La2O6S in #15 was studied in r2SCAN, where its volume of the conventional unit cell equals 495.7 Å³ and its number of formula units Z equals 4.
NiMnP2O7 in C2 was studied in HSE06, where its volume of the conventional unit cell equals 241.3 Å³ and its number of formula units Z equals 2.
Within r2SCAN, Pt6Ti3Hf in #38 is found to have a volume of the conventional unit cell of 323.8 Å³, a number of formula units Z of 2 and a volume per atom of 16.19 Å³.
Within HSE06, RuRh7 in Fm-3m is found to have a volume of the conventional unit cell of 430.2 Å³ and a number of formula units Z of 4.
Within r²SCAN+rVV10, C6H20N6O8Pt in #2 is found to have a volume of the conventional unit cell (41 atoms) of 367.4 Å³.
Within HSE06, Ag4Nb in #87 is found to have a volume of the conventional unit cell (Z = 2) of 174.1 Å³.
Within r2SCAN, Al2ZnPdSc4 in #166 is found to have a volume of the conventional unit cell (hexagonal axes) of 453.8 Å³, a number of atoms in the cell of 24 and a volume per atom of 18.91 Å³.
HfSc2Se4 in #65 was studied in r²SCAN+rVV10, where its volume of the conventional unit cell equals 310.1 Å³ and its number of atoms in the cell equals 14.